{"formula": "Na2ZrSeO6", "sg": "R-3", "case": "-1% biaxial strain in the (0001) plane", "xc": "PET-OMat-S (machine-learned potential)", "mean atomic volume [Å³ per atom]": 11.3}
{"formula": "K2Ca3F8", "sg": "C2/m", "xc": "r2SCAN", "mean atomic volume [Å³ per atom]": 18.7}